Computed values

Q: What does r2SCAN+U give for Mn₂O(PO₄) (Pnma, #62)?
A: The enthalpy of formation is -2.3 eV atom⁻¹.

Q: What does r2SCAN with spin–orbit coupling give for Cs₂TlCaCl₅ (P4/mmm, #123)?
A: The energy separation of the spin-split valence bands is 0.00 meV, the valence-band spin-splitting coefficient α is 0.00 eV Å, the CB spin splitting is 0.00 meV and the spin-splitting parameter α of the conduction band is 0.00 eV Å.

Q: What does DFT (r2SCAN) give for Mg₁₇CuAl₁₁ (Cm, #8)?
A: The Cu 3d projected DOS at the Fermi level (states/eV per Cu atom) is 0.070 and the Al 3p projected DOS at the Fermi level (states/eV per Al atom) is 0.30.

Task: estimate the hybrid DFT (HSE06) result for Te substituting for Al in amorphous Al₄₀O₆₀ (at.%) (remark: this method missed its lab check; a learned potential made the glass; often inside a band).
Answer: σ[ε_vert(+2→+3) − E_VBM] over sites 0.25 eV and σ[ε_vert(+1→0) − E_VBM] over sites 0.29 eV

Q: What does DFT (r2SCAN) give for TlNiPaS₃ (Cmcm, #63)?
A: The mean Bader effective charge QB of Tl is 0.67 e, the mean Bader effective charge QB of Ni is 0.28 e, the mean Bader effective charge QB of Pa is 2.19 e and the mean Bader effective charge QB of S is -1.05 e.

Task: estimate the r2SCAN with HSE06 band edges result for Mn substituting for W in Lu₂WO₆ (P2₁2₁2₁, #19).
Answer: E_ZPL (electron capture, initial charge -1) 3.01 eV, structural relaxation energy after a defect of charge -1 captures an electron 1.05 eV, average phonon energy for electron capture in charge state -1 54 meV, HR factor S, lower limit (e⁻ capture, charge state -1) 19.7 and emission peak energy for radiative electron capture in charge state -1 1.96 eV

Task: estimate the r2SCAN+U+rVV10 result for alpha-VTeO₄ (T = 600 K).
Answer: wavenumber below which vibrational modes carry 50% of the heat current 61 cm^-1 and wavenumber below which vibrational modes carry 90% of the heat current 325 cm^-1

Task: estimate the r2SCAN+rVV10 with HSE06 band edges result for hexagonal MoSe₂(0001)/tetragonal Sr₂TiO₄(001).
Answer: VBO (MoSe₂ relative to Sr₂TiO₄) 0.18 eV and CBO (MoSe₂ relative to Sr₂TiO₄) -1.95 eV

Q: What does r2SCAN+rVV10 give for hexagonal Pd₂Si(0001) on top of hexagonal MoS₂(0001)?
A: The shortest film–substrate distance is 2.37 Å and the interface dipole is -0.11 eV.

Task: estimate the DFT (r2SCAN) result for NaLuPd₂F₈ (I422, #97).
Answer: energy above the ground-state hull 30 meV/atom, cohesion energy 4.37 eV atom⁻¹ and volumetric mass density 6.03 g/cm^3

Task: estimate the DFT (r2SCAN) result for Y3Pt2Si3 (Cmcm).
Answer: real part of the dielectric function at 633 nm 2.4 and imaginary part of the dielectric function at 633 nm 18

Q: What does r2SCAN+rVV10 give for BaTiS₄ (C2/c, #15)?
A: The me* at 10° from c is 1.8 m_e, the effective mass of electrons at an angle of 10° to the normal of the (100) plane is 4.9 m_e and the effective mass of electrons along the crystallographic b axis is 6.5 m_e.

Task: estimate the r2SCAN with HSE06 band edges result for an Ag-on-Ba antisite defect in Ba₂LaAg₅S₆ (C2/m, #12) (growth conditions giving the lowest defect formation energy).
Answer: formation energy ΔEf with the Fermi level at the center of the bandgap 0.38 eV

Task: estimate the r2SCAN+rVV10 result for W3MoTe2Se4S2 (P3m1).
Answer: interband transition threshold 1.11 eV, absorptance averaged over the solar spectrum in the opaque limit 61 %, luminous transmittance T_lum for a 10 nm thin film 31 %, width of the hyperbolic frequency range 0.00 eV and mean imaginary dielectric constant ε₂ due to interband transitions at wavelengths of 800 to 2500 nm 1.1

Q: What does DFT-PBEsol give for Sb substituting for Pb (next to 2 S and 4 Se) in ordered PbS₀.₂Se₀.₈ (I4/m, #87) (1 in every 15 substituted)?
A: The substitution energy E_sub is 1.2 eV.

Q: What does DFT (r2SCAN) give for Y₂CuGa₃ (P3m1, #156)?
A: The relative increase in electrical resistivity with temperature at room temperature is 0.36 % per K, the ρ(77 K) is 5.3 μΩ-cm, the 8 nm wire resistivity at room temperature along the best of three axes is 52 μΩ-cm, the current-weighted carrier mean free path ℓ (300 K) is 15 nm, the τ_Drude (300 K) is 24 fs and the κe (Wiedemann–Franz, 300 K) is 23 W m-1 K-1.

Q: What does DFT (r2SCAN) give for TaNi₄Au (F4̄3m, #216)?
A: The lightness (L*) is 79, the CIELAB a* is 8, the colour coordinate b* is 0.00 and the C* (CIELAB color) is 8.

Task: estimate the SevenNet-l3i5 (machine-learned potential) result for La₂Ni₂GeAs (P6̄m2, #187).
Answer: isotropic shear modulus μ (Hill approximation) 27.77 GPa, VRH-averaged elastic modulus E 75.85 GPa, elastic stiffness c11 144.7 GPa, elastic stiffness c12 99.50 GPa, elastic stiffness c13 71.01 GPa and elastic stiffness c33 103.8 GPa

Task: estimate the r2SCAN+U+rVV10 shifted to the HSE06 gap result for TiCl₃ (P1̄, #2).
Answer: calculated absorption onset energy minus bandgap 0.08 eV, lowest photon energy with direct absorption coefficient α_dir ≥ 10 μm⁻¹ 4.56 eV, coefficient of direct absorption for 589 nm light 0.00 per μm and maximum theoretical PV efficiency for a 0.5-micrometer-thick absorber (direct absorption only) 7.3 %

Q: What does DFT (r2SCAN) give for Sr2Pt2Cd (Immm)?
A: The width of the hyperbolic frequency range is 0.00 eV and the mean imaginary dielectric constant ε₂ due to interband transitions at wavelengths of 800 to 2500 nm is 19.

Q: What does r2SCAN+rVV10 give for BiMnSe₂Br (C2/m, #12)?
A: The splitting between the top valence band and the next same-spin band is 0.15 eV.

Task: estimate the r2SCAN with spin–orbit coupling result for Li₂MnOF₃ (P4₁, #76).
Answer: Mn orbital moment for magnetization along the a axis -0.012 μ_B

Q: What does r2SCAN shifted to the HSE06 gap give for NaAgCdS₂ (P3m1, #156)?
A: The calculated absorption onset energy minus bandgap is 0.02 eV, the lowest photon energy with direct absorption coefficient α_dir ≥ 10 μm⁻¹ is 2.90 eV, the coefficient of direct absorption for 589 nm light is 1.5 per μm and the maximum theoretical PV efficiency for a 0.5-micrometer-thick absorber (direct absorption only) is 25.6 %.

Q: What does DFT (r2SCAN) give for Sr₂MgNiIn₆ (P3̄m1, #164)?
A: The volume-normalized absorption cross section of a small nanosphere in water (400–700 nm) is 15 μm²/μm³ and the volume-normalized absorption cross section of a small nanosphere in water (700–1350 nm) is 5.5 μm²/μm³.